Q: What does DFT-r2SCAN give for AlBa2TeO6 (No. 166)?
A: The distance to the convex hull is 102 meV per atom, the energy of cohesion is 5.20 eV per atom, the mass density is 6.13 g/cm3 and the formation energy per atom including spin-orbit coupling is -2.498 eV per atom.

Task: estimate the DFT-r2SCAN result for Sn6MgBa (No. 123).
Answer: perceptual lightness L* 82, redness (a*) -2, color parameter b* 2 and C*_ab 3

Q: What does DFT-HSE06 give for Zn2CaK2Se4 (No. 12)?
A: The calculated direct gap E_g^dir is 2.88 eV and the calculated E_gap with SO coupling is 2.75 eV.

Task: estimate the r2SCAN+U result for Mn(HSO4)2 (manganese(II) hydrogen sulfate) (No. 14).
Answer: total magnetic moment per atom 0.0 Bohr magnetons per atom

Q: What does r2SCAN+U+rVV10 give for Fe2OBr3 (No. 12)?
A: The E(VB) − E(VB−1) in the spin channel of the valence-band maximum is 0.20 eV.

Q: What does LDA (VWN) give for AuPd3Ca2 (No. 166)?
A: The mean density of states in a window of roughly ±0.4 eV centred on E_F is 0.458 states/eV per atom.

Task: estimate the DFT-r2SCAN result for TaOsCsO6 (No. 74).
Answer: site-averaged Os spin moment (incl. induced contributions) 1.98 Bohr magnetons

Task: estimate the r2SCAN+rVV10 result for As3Se2 (R-3m).
Answer: electronic density of states at the Fermi level N(E_F) 0.41 per eV per atom

Q: What does r2SCAN+rVV10 give for TaCu2RbTe4 (No. 40)?
A: The cell volume per atom is 31 Å³/atom.

Task: estimate the DFT-r2SCAN result for MoNi4Pt3 (Immm).
Answer: resistivity–mean free path product along the worst axis 13.7 ×10⁻¹⁶ Ω m² and degree of transport spin polarisation 15 %

Task: estimate the r2SCAN+rVV10 result for Ba4PdBi2Sb2 (C2/m).
Answer: distance to the convex hull 100 meV per atom, energy of cohesion 3.68 eV per atom, mass density 6.51 g/cm3 and formation energy per atom including spin-orbit coupling -1.012 eV per atom

Task: estimate the DFT-HSE06 result for holes in Li3TbBi2 (P-3m1).
Answer: S at carrier concentration 1e+18 cm⁻³ and T = 900 K -1 μV/K, S at carrier concentration 1e+19 cm⁻³ and T = 900 K 16 μV/K and S at carrier concentration 1e+20 cm⁻³ and T = 900 K 93 μV/K

Task: estimate the DFT-PBEsol result for CuMoHf2 (No. 123).
Answer: wavenumber of the lowest-lying optical phonon at the Brillouin zone centre (negative if imaginary) 84.67 1/cm, basal-plane resistivity due to electron-phonon scattering at room temperature 23.79 uOhm cm, phonon-induced electrical resistivity in the c direction at room temperature 24.47 uOhm cm, λ_e-ph 0.559 and electronic mean free path ℓ at room temperature 4.273 nm

Q: What does r2SCAN+rVV10 give for C14H26CuO20S2 (No. 2)?
A: The enthalpy of formation is -0.8 eV per atom.

Task: estimate the DFT-r2SCAN result for InV4C2P (No. 187).
Answer: unscreened Drude plasma frequency ħω_p 3.11 eV, minimum unscreened plasma energy over polarizations 2.41 eV, first (lowest) plasmon energy 17.93 eV, solar absorptance of an opaque sample 46 %, visible light transmission (VLT) through a 10 nm film 22 % and spectral width of the indefinite-permittivity range 0.00 eV

Q: What does DFT-r2SCAN give for Hf5N2 (No. 15)?
A: The main component V_zz of the EFG tensor at N is 0.48 ×10²¹ V/m², the η_Q(N) is 0.53, the absolute value of eQV_zz/h at the nitrogen nucleus is 0.235 MHz and the highest N NQR frequency is 0.208 MHz.

Q: What does mBEEF give for InBi (indium bismuthide) (No. 136)?
A: The calculated band-gap energy is 0.0 eV.

Q: What does HSE06 + SOC give for holes in TaRhGe (Pnma)?
A: The S at carrier concentration 1e+18 cm⁻³ and T = 900 K is 7 μV/K, the S at carrier concentration 1e+19 cm⁻³ and T = 900 K is 8 μV/K, the S at carrier concentration 1e+20 cm⁻³ and T = 900 K is 10 μV/K and the S at carrier concentration 1e+21 cm⁻³ and T = 900 K is 28 μV/K.

Task: estimate the r2SCAN+rVV10 result for Li2NpSn3Se6 (C2/m).
Answer: E(VB) − E(VB−1) in the spin channel of the valence-band maximum 0.13 eV

Q: What does rVV10 give for thio-LISICON Li4GeS4?
A: The enthalpy of formation is -1.1 eV per atom.

Q: What does r2SCAN+rVV10 give for the (101) surface of Hg10GeTcSe4S8 (P1) (remark: perhaps lowered by a distortion)?
A: The γ_surf is 0.3 J m⁻².

Task: estimate the DFT-r2SCAN result for Ti6Ge (No. 63).
Answer: site magnetic moment (max.) 0.63 Bohr magnetons, spontaneous magnetization 0.01 T and absolute spin polarisation at the Fermi level 10 %

Task: estimate the r2SCAN+rVV10 result for LuTlTe2 (No. 166).
Answer: elastic shear modulus 23.2 GPa, Young's modulus (Y) 57.8 GPa, Poisson's ratio ν 0.24, mass density 7.99 g/cm3, inverse volume compressibility 37.6 GPa and universal anisotropy 1.3
Measurements on LuTlTe2 (R-3m) find a density of 7.73 g/cm³ (α-NaFeO2 type, X-ray density).

Q: What does DFT-r2SCAN give for ZrTi4N6 (Cmcm)?
A: The average interband ε₂ between 800 and 2500 nm is 15.